Crystal; Space group; Method; Result
HfNbMn2; P4/mmm; rev-vdW-DF2; "cell volume V 59.04 Å³; number of formula units Z 1"
ScFeCaO4; Pnma; r2SCAN+U; "cell volume V (Z = 4) 313.3 Å³; volume per atom 11.19 Å³"